## BaAgBi in P63/mmc
r2SCAN+rVV10 results
C_abs/V of a small sphere in water (400–700 nm): 15 μm²/μm³
C_abs/V of a small sphere in water (700–1350 nm): 1.7 μm²/μm³

## LaSc2Ga3 in P4/mmm
rev-vdW-DF2 results
density of states N(E) averaged over approximately EF ± 0.2 eV: 0.513 states/eV per atom